{"formula": "Ge1 O6 Si2", "sg": "C222, No. 21", "xc": "PBEsol", "volume [Å3/atom]": 14.7}
{"formula": "In4Si", "sg": "P21/m", "xc": "r²SCAN", "volume [Å3/atom]": 25.9}
{"formula": "ZrMn4Pt15", "sg": "P4/mmm", "xc": "r²SCAN", "volume [Å3/atom]": 15.2}
{"formula": "KLiFeCl4", "sg": "P21", "xc": "r2SCAN+U+rVV10", "volume [Å3/atom]": 22.8}